At the r2SCAN level, the magnesium rhodium phosphide Mg2RhP (Fm-3m) shows a ρ of 4.90 g/cm^3, a cohesive energy of 3.34 eV atom⁻¹ and a N(EF) of 0.343 per eV per atom. At the PET-OMAD, anharmonic (SCPH) (on a structure that the potential relaxed and DFT didn't) level, the potassium bismuth fluoride K3BiF6 (R-3) (temperature: 300) shows a lowest static mode wavenumber in the superlattice at 300 K from SCPH using a machine-learned force field of -14 cm⁻¹, a static frequency of the softest cell-doubling mode at 300 K (SCPH, machine-learned potential) of 5 cm⁻¹, a static-limit frequency of the softest q = 0 optical phonon (if polar) at 300 K from SCPH with a machine-learned force field of -14 cm⁻¹ and an anharmonicity measure σ^A at 300 K (SCPH, MLIP) of 0.42.